Calculated properties

Crystal; Symmetry; Functional; Result
CsRb₃Mg₂Sn₂; Pm, #6; PBEsol; "conventional cell volume 341.4 Å³; number of formula units Z 1"
ZnO; F-43m; PBEsol+D3(BJ); "cell volume 92.63 Å³; number of atoms in the cell 8; volume per atom 11.58 Å³"
MnAl₆; Cmcm, #63; PBEsol; "conventional cell volume 422.2 Å³; number of atoms in the cell 28"
HfTi3Cu2; P4mm; r2SCAN; "unit cell volume 96.12 Å³; number of formula units Z 1"
elemental silicon; C2/m, #12; LDA; "volume of the unit cell 325.0 Å³; number of atoms in the cell 16"
CdAg; R3̄m, #166; PBEsol; unit cell volume (hexagonal axes, 6 atoms) 109.1 Å³
Zr₂MoPt; Fm3̄m, #225; LDA; unit-cell volume (16 atoms) 279.7 Å³
Tl2AgPuCl6; P21/c; r2SCAN+U; "unit cell volume 587.4 Å³; number of atoms in the cell 20"
platinum; Fm3̄m, #225; PBEsol; volume of the conventional unit cell (4 atoms) 60.08 Å³
WNi₃MgZn; I4/mmm, #139; optB88-vdW; "unit cell volume 312.0 Å³; number of formula units Z 4"
Zr3Se; Pnma; r2SCAN; volume of the conventional unit cell (16 atoms) 332.6 Å³
cubic antiperovskite K₃OBr; -; r2SCAN; "cell volume 139.8 Å³; number of atoms in the cell 5"
LaCoTeO₆; P6₃22, #182; r2SCAN; "cell volume 232.2 Å³; number of formula units Z 2"
samarium(III) nitride; Fm3̄m, #225; r2SCAN+rVV10; "unit cell volume 128.0 Å³; number of atoms in the cell 8"
Ba3Ta2TiO9; P-3m1; SevenNet-l3i5 (machine-learned potential); "volume of the conventional unit cell 208.6 Å³; number of formula units Z 1"
YSc₂AlN₄; R3m, #160; SevenNet-l3i5 (machine-learned potential); unit cell volume (hexagonal axes, Z = 3) 277.0 Å³
lutetium disilicate; Fd3̄m, #227; r2SCAN; "cell volume (Z = 8) 860.6 Å³; volume per atom 9.780 Å³"
Ni₂Al₃; I4/mmm, #139; HSE06; unit cell volume (Z = 2) 125.1 Å³
calcium selenite; P2₁/c, #14; MACE-MPA-0 (machine-learned potential); cell volume (Z = 4) 301.1 Å³
PrAcS3; Pnma; r2SCAN+rVV10; cell volume V (20 atoms) 518.8 Å³
Li2PbWO6; P4/m; PET-MAD-S 1.6 (machine-learned potential); "volume of the conventional unit cell (10 atoms) 120.0 Å³; volume per atom 12.00 Å³"
Mn₂CrTaO₆; R3, #146; PBE+U; "unit cell volume (hexagonal axes) 350.4 Å³; number of formula units Z 3"
SrBiO₃; R3̄, #148; PBEsol; "conventional cell volume (hexagonal axes) 469.3 Å³; number of atoms in the cell 30"
K2Li2HfS4; C2/m; PET-OMAD-S+D3(BJ) (machine-learned potential); unit cell volume (18 atoms) 353.2 Å³